DFT results

1. CuPSe<sub>5</sub>Ti in P-1, substitutional fluorine on the selenium site (F<sub>Se</sub>), Wyck. 2i, x/a = 0.28, y/b = 0.44, z/c = 0.67: HSE transition level above valence band (+1/0) 0.52 eV, transition level below conduction band (+1/0) 0.42 eV, transition level above valence band (0/-1) 0.75 eV, transition level below conduction band (0/-1) 0.19 eV
2. Ga<sub>5</sub>La<sub>2</sub>Zn<sub>3</sub> in Ibam, (101) slab: r²SCAN surface energy 0.98 J/m2
3. Cu<sub>2</sub>MnZn in P4/mmm, -1% equibiaxial strain in (001): r²SCAN net magnetic moment 0.00 μB/atom
4. BN in Fmm2: HSE06+BSE binding energy of the lowest direct exciton 0.722 eV, energy of the lowest bright exciton 5.069 eV, refractive index at 589 nm with excitons 2.204; vs measured: BN (hexagonal, P63/mmc): exciton binding energy = 130 meV; BN (zincblende, F-43m): refractive index = 2.1
5. CuO<sub>3</sub>Sr<sub>2</sub> in Immm, strontium vacancy diffusion, ion charge: 2, path: the easiest: HSE06 on a learned potential's paths migration barrier 1.28 eV
6. CrF<sub>6</sub>Mg in R-3: r2SCAN+U formation energy -3.11 eV/atom
7. Mg6Ag5 in Immm: r²SCAN shear modulus 24.9 GPa, Young's modulus 65.8 GPa, Poisson ratio 0.32, density 5.38 g/cm³, hydrostatic bulk modulus 61.2 GPa, universal anisotropy index 1.1
8. F<sub>6</sub>PbYb in C2/m: r²SCAN formation energy -3.09 eV/atom
9. OSSc in Cm: DFT-LDA theoretical band gap 1.60 eV
10. BeH<sub>2</sub> in P4<sub>2</sub>/mnm, (111) slab: r²SCAN (remark: may be polar) surface energy 1.39 J/m2
11. Ga<sub>2</sub>MgN<sub>4</sub>Sn in Pmm2: r²SCAN mean electron effective mass 0.15 m_e
12. Li<sub>8</sub>O<sub>6</sub>Pb in R-3, substitutional aluminum on the lead site (Al<sub>Pb</sub>): r2SCAN with HSE06 band edges (remark: further charges may be stable) zero phonon line (electron capture at charge 0) 2.44 eV, relaxation energy (electron capture at charge 0) 1.42 eV, mean phonon energy (electron capture at charge 0) 65 meV, lower bound on the Huang Rhys factor (electron capture at charge 0) 21.8, classical barrier to nonradiative capture (electron capture at charge 0) 0.19 eV, emission peak if radiative (electron capture at charge 0) 1.03 eV